Calculated properties

Within PBEsol, InAl2P2Sb (I-4m2) is found to have a volume of 24.7 Å³/atom.
CaMg2Pt2 (I4/mmm) was studied in r2SCAN, where its resistivity times mean free path along worst axis equals 21.0 ×10⁻¹⁶ Ω m².